First-principles data

monoclinic zirconium triselenide (ZrSe3) (space group P2_1/m, #11) | r2SCAN+D3(BJ) | unit cell volume (Z = 2): 191.7 Å³
monoclinic Co3PdGe4 (space group Pm, #6) | PBE | unit cell volume: 113.6 Å³ | number of formula units Z: 1
monoclinic Bi4NO4Br (space group C2/m, #12) | SevenNet-0 (machine-learned potential) | unit cell volume (20 atoms): 385.1 Å³ | volume per atom: 19.25 Å³
tetragonal Ba4Nb3O10 (space group I4/mmm, #139) | r2SCAN | unit cell volume: 501.5 Å³ | number of formula units Z: 2 | volume per atom: 14.75 Å³
tetragonal Pb4STe3 (space group P4/mmm, #123) | r2SCAN | unit cell volume: 264.1 Å³ | number of atoms in the cell: 8 | volume per atom: 33.02 Å³
rhombohedral IrCo (space group R-3m, #166) | PBE (remark: not the ground state) | unit cell volume (hexagonal axes): 77.60 Å³ | number of atoms in the cell: 6 | volume per atom: 12.93 Å³
Zn5Ga16Si3As24 (space group P2) | r2SCAN | unit cell volume: 1073 Å³ | number of formula units Z: 1
hexagonal In2GaAlO6 (space group P-6m2, #187) | HSE06 | unit cell volume (10 atoms): 111.5 Å³
rhombohedral CdZnS2 (space group R-3m, #166) | PBE | unit cell volume (hexagonal axes): 223.9 Å³ | number of formula units Z: 3 | volume per atom: 18.66 Å³
orthorhombic Hg2CdSTe2 (space group Imm2, #44) | PBEsol | unit cell volume (Z = 2): 374.3 Å³
orthorhombic YNiB2 (space group Amm2, #38) | HISS | unit cell volume (Z = 2): 107.8 Å³
NiPtTe2 (space group R3m) | r2SCAN+rVV10 | unit cell volume (hexagonal axes, 12 atoms): 269.3 Å³
CuMgPtSb (space group F-43m) | r2SCAN+SOC | unit cell volume (Z = 4): 269.1 Å³
rhombohedral Pd2AgAu (space group R3m, #160) | r2SCAN | unit cell volume (hexagonal axes): 193.2 Å³ | number of formula units Z: 3
trigonal beryllium hydroxide (Be(OH)2) (space group P-3m1, #164) | r2SCAN+rVV10 | unit cell volume: 30.05 Å³ | number of formula units Z: 1
hexagonal TaWS4 (space group P-6m2, #187) | PBE+D3(BJ) | unit cell volume (Z = 1): 108.5 Å³ | volume per atom: 18.09 Å³